Calculated properties

We ran r2SCAN meta-GGA on Sc4InGaON5 (P1, no. 1) (close pair) and found that its shortest O···O pair distance d_min is 3.100 Å.